DFT results

lithium zinc antimonide (LiZnSb) [F-43m, No. 216] by r2SCAN+rVV10, harmonic => S_vib(298 K, r2SCAN) 102.6 J/(mol K), ω_min at cell-doubling q-points (r2SCAN, negative if imaginary) 41 cm^-1, frequency of the top phonon branch at Γ at the r2SCAN level, ignoring LO-TO splitting 299 cm^-1, average phonon frequency ⟨ω⟩ calculated with r2SCAN 178 cm^-1, zero-point energy (r2SCAN) 33.0 meV/atom, r2SCAN first phonon gap ω_top/ω_bottom (no gap = 1) 1.73
PdPrSb2 [P4/nmm, No. 129] by r2SCAN+rVV10, harmonic => S_vib(298 K, r2SCAN) 176.8 J/(mol K), ω_min at cell-doubling q-points (r2SCAN, negative if imaginary) 27 cm^-1, frequency of the top phonon branch at Γ at the r2SCAN level, ignoring LO-TO splitting 175 cm^-1, average phonon frequency ⟨ω⟩ calculated with r2SCAN 105 cm^-1, zero-point energy (r2SCAN) 19.6 meV/atom, r2SCAN first phonon gap ω_top/ω_bottom (no gap = 1) 1